- Ca4Al3CrSiBO14 (P1): derived from Berry phases under strain for piezoelectricity (r²SCAN+U, with HSE06's ε∞) clamped-film sensing figure of merit 7.5 GV/m